Calculated properties

Calculations on Ir₂Zn₃Sn₂ (space group #194) with r2SCAN yield a reflectance at a wavelength of 450 nm of 47 %, a reflectance at a wavelength of 550 nm of 42 %, a reflectance at a wavelength of 633 nm of 42 % and a reflectance at a wavelength of 650 nm of 44 %.